DFT results

compound	space group	system	functional	remark	result	expt.
K4PoSe	P4/mmm	-	r2SCAN shifted to the HSE06 gap+SOC	-	RI at 589 nm (polarization ⊥ c) 2.12; real part of the refractive index for E ∥ c at 589 nm 2.19	-
C20H12Cd3N14S6	P-1	(110) surface, ending in S (out of CS) over C (out of CS) and CdCN, from the bulk band edges	hybrid DFT (HSE06)	-	surface ionization potential 6.99 eV	-
K2AcPu3O12	C2/m	-	r2SCAN+U	-	net spin moment with SOC 2.81 μB per formula unit	-
CaBi2O6	P-31m	-	DFT (r2SCAN)	-	r2SCAN phonon thermal conductivity in the a direction at 300 K from Boltzmann transport theory 8.22 W/m-K; lattice contribution to the thermal conductivity along b at 300 K (Boltzmann transport, r2SCAN meta-GGA) 8.22 W/m-K; c-axis lattice thermal conductivity at 300 K from the Boltzmann transport equation with r2SCAN 3.73 W/m-K; MFP below which phonons contribute 50% of κ_lat at 300 K (r²SCAN, BTE) 35.5 nm; r2SCAN-BTE orientationally averaged lattice thermal conductivity at 300 K in the isotopically pure limit 6.74 W/m-K; Γ_4ph/Γ_total of heat-carrying phonons at 300 K (r2SCAN, BTE) 4.2 %	-
MnFeCoSi	F-43m	-	DFT (PBEsol)	-	lowest zone-center optical phonon frequency (negative if imaginary) 262.2 cm⁻¹	-
ReSeS	P-1	-	hybrid DFT (HSE06)	-	calculated band gap energy E_g of the free-standing monolayer 1.82 eV	-
PbCO3	Pmmn	-	MACE-MPA-0 (machine-learned potential)	-	heat of formation -1.49 eV atom⁻¹	PbCO3 (orthorhombic, Pnma): formation enthalpy -699.1 kJ/mol (298 K)
SrPt3Si2	P63/mmc	(10-10) surface, 3.6 Å film	DFT (r2SCAN)	-	E_vac − E_F 4.09 eV	-
C8H5N4NaO4	P-1	-	r2SCAN+SOC	The holes are so heavy that they may hop rather than move in bands, which the calculation assumes	undoped conductivity σ divided by scattering time τ at 900 K 6.8e-05 ×10¹⁸ per Ω m s	-
RaTiO3	Pm-3m	-	DFT (r2SCAN)	-	Ti 3d orbital occupancy per atom 2.0; VBM-referenced center of mass of the occupied Ti 3d partial DOS -2.79 eV; O 2p orbital occupancy per atom 5.1; VBM-referenced center of mass of the occupied O 2p partial DOS -1.91 eV	-
(C4H10N2)(C6H6O2)	P-1	-	r2SCAN+rVV10 and r2SCAN	-	frequency of the strongest IR mode 2509 cm⁻¹; IR intensity of the most intense mode 9912 km/mol; combined IR intensity of all vibrational modes 15000 km/mol; max. polar LO freq. 3445 cm⁻¹	-
BaNdGaO4	P2_12_12_1	vanadium substituting for Ga	r2SCAN with HSE06 band edges	4f levels left out	(-2/-3) CTL above the VBM 4.66 eV; (-3/-4) CTL above the VBM 5.28 eV	-
half-Heusler ZrCoBi	-	electron transport	HSE06+SOC	-	largest ratio of power factor to scattering time at 300 K 19 ×10¹⁰ W/(m K² s); largest ratio of power factor to scattering time at 600 K 53 ×10¹⁰ W/(m K² s); largest ratio of power factor to scattering time at 900 K 89 ×10¹⁰ W/(m K² s)	-
Bi5CuS8	C2	p-type conduction	r2SCAN+SOC	The undoped crystal's own electrons and holes change the coefficient by 10 μV/K or more up to 10²⁰ per cm³ at 300 K, up to 10²⁰ at 600 K and up to 10²¹ at 900 K, and the second set's often at heavier doping and lower temperature too. Those values, of which some even have their sign reversed, hang on the overlap, and on giving electrons and holes the same relaxation time. r2SCAN can close a real gap. HSE06 gives these bands a gap of 0.32 eV	S at carrier concentration 1e+18 cm⁻³ and T = 600 K -20 μV/K; S at carrier concentration 1e+19 cm⁻³ and T = 600 K -10 μV/K; S at carrier concentration 1e+20 cm⁻³ and T = 600 K 79 μV/K; S at carrier concentration 1e+21 cm⁻³ and T = 600 K 72 μV/K	-
MgSnN2	I-42d	-2% uniaxial strain along [100]	PBEsol on HSE06 bands+SOC	doubtful	hole mobility μ_h at 300 K (averaged over directions) 38.22 cm²/Vs; hole mobility along the stress direction at 300 K 47.12 cm²/Vs; average hole mobility perpendicular to the stress at 300 K 33.77 cm²/Vs	-
KCd2AcF8	I-4m2	-	DFT (r2SCAN)	-	energy above the convex hull 63 meV/atom; E_coh 4.34 eV atom⁻¹; volumetric mass density 5.82 g/cm3; E_form (SOC) -3.212 eV atom⁻¹	-